DFT (PBE) predicts that Ru₂Cu (space group #164) has a calculated band-gap energy of 0.0 eV. DFT (PBEsol) predicts that NiAgIn₂ (space group #225) has a lowest zone-center optical phonon frequency (negative if imaginary) of 80.91 1/cm. r2SCAN meta-GGA gives Ar₂AgBiF₆ (space group #225) a net magnetic moment μ of 0.0 μB/atom. r2SCAN+rVV10 gives CsCuCdTe2 (space group I-4m2) a volume of 31 Å^3/atom.